Compound; Symmetry; Theory; Result
monoclinic V₅Se₄; C2/m; r2SCAN; volume of the unit cell (18 atoms) 330.8 Å³
monoclinic Ta₂Nb₄In₃C₃; C2/c; r2SCAN; "volume of the conventional unit cell 754.6 Å³; number of formula units Z 4"
TiNb5Ni9; Cm; PBEsol; "cell volume V (Z = 2) 391.9 Å³; volume per atom 13.06 Å³"
orthorhombic LaNiGa; Pnma; PBEsol; "unit cell volume 226.2 Å³; number of formula units Z 4"